[r2SCAN+rVV10] Nb6C5(021) deposited on tetragonal PbTiO3(100) (remark: this method failed a lab check: work of separation): work of separation (WoS) = 2.11 J m-2
[r2SCAN+rVV10] C32H32ClN4O4Ru2 (No. 82): magnitude of C_Q(Ru) = 159 MHz, Ru NQR frequency ν_NQR (highest line) = 47.3 MHz, O-site V_zz = 10.8 ×10²¹ V/m², asymmetry parameter of the electric field gradient at O = 0.54, magnitude of C_Q(O) = 6.68 MHz, O NQR frequency ν_NQR (highest line) = 1.91 MHz
[HSE06 hybrid DFT] Al4GeS4 (No. 205): calculated min. direct gap = 3.63 eV, calculated band gap with SOC = 3.51 eV
[r2SCAN+U] Na2UPuBr8 (P2/m): Na-site V_zz = 0.61 ×10²¹ V/m², asymmetry parameter of the electric field gradient at Na = 0.25, magnitude of C_Q(Na) = 1.52 MHz, Na NQR frequency ν_NQR (highest line) = 0.769 MHz
[r2SCAN meta-GGA] perovskite RhScO3: calculated density = 6.27 g/cm³
[r2SCAN+rVV10] Ca2AsP (No. 187): As-site V_zz = 33.9 ×10²¹ V/m², asymmetry parameter of the electric field gradient at As = 0.00, magnitude of C_Q(As) = 255 MHz, As NQR frequency ν_NQR (highest line) = 128 MHz, P-site V_zz = 12.3 ×10²¹ V/m², asymmetry parameter of the electric field gradient at P = 0.00
[r2SCAN meta-GGA] TiCr2Se4 (No. 8): magnetic moment per atom = 1.14 μB/atom
[r2SCAN meta-GGA] ScTi2Pd3 (Cmmm): E_form = -0.61 eV/atom
[r2SCAN meta-GGA] GaNi7Sb2As2 (No. 139): L* (CIELAB colour) = 83, colour parameter a* = -1, CIELAB b* = 4, C* = 4
[r2SCAN meta-GGA] NbLiK2O4 (No. 14): calculated min. direct gap = 5.00 eV
[r2SCAN meta-GGA] ReKRbF6 (No. 163): E_form = -2.73 eV/atom
[r2SCAN meta-GGA] (041) RuDy2B6 surface (No. 55), terminated by B over 2 B: surface relaxation Δz of the outer B atoms (relative to the slab center, outward positive) = -0.23 angstrom
[r2SCAN with HSE06 band edges] NiBaO2 (No. 63), substitutional F on the O site, in the growth limit that most favours this defect: E_f(q = +1, E_F = E_VBM) = 0.45 eV, E_f(q = 0, E_F = E_VBM) = 1.78 eV, E_f(q = -1, E_F = E_VBM) = 3.24 eV
[TASK] AgKRbP (No. 40): calculated band gap = 2.08 eV
[r2SCAN+rVV10] a-Sb0.38Te0.46Se0.16 (remark: a learned potential made the glass): mass density (ρ) = 5.684 g/cm³, modulus of elasticity in tension = 19.088 GPa, mean coordination number = 2.633, mean bond distance = 2.833 angstrom, ΔE_f = -0.049 eV/atom
[r2SCAN meta-GGA] LaSc (Cmcm): magnetic moment per atom = 0.00 μB/atom
[HSE12s] SnZrS2Te2 (No. 156): electronic density of states near the Fermi level (within about 0.2 eV) = 0.105 states/eV per atom
[HSE06 hybrid DFT] V3CoO8 (No. 45): calculated min. direct gap = 3.00 eV
[r2SCAN meta-GGA] CoAcN3 (No. 12): 2p orbital population per N atom (occupied states) = 3.3, centre of gravity of the occupied N 2p states with respect to the top of the valence band = -5.60 eV
[r2SCAN+rVV10] Mg4Te3S (No. 31): CBM effective mass = 0.23 m0
[r2SCAN meta-GGA] MgSrB2O5 (No. 14): average Sr vibrational frequency ω_av = 136 cm-1, average Mg vibrational frequency ω_av = 347 cm-1, average B vibrational frequency ω_av = 909 cm-1, average O vibrational frequency ω_av = 505 cm-1
[r2SCAN meta-GGA] Ni9Pt2Co (No. 164): average volume per atom = 11.6 Å³ per atom
[WC] InAu2Y3 (No. 123), +2% (100) biaxial strain: average volume per atom = 23.5 Å³ per atom
[r2SCAN+rVV10 shifted to the HSE06 gap] AcOAt (No. 129): direct absorption edge (α = 1 μm⁻¹) = 4.09 eV, calculated absorption onset energy minus bandgap = 0.03 eV, direct absorption edge (α = 10 μm⁻¹) = 4.72 eV, direct absorption coefficient at 589 nm = 0.00 per μm, ideal solar conversion efficiency of a 0.5 micron thick PV cell without phonon-assisted absorption = 0.0 %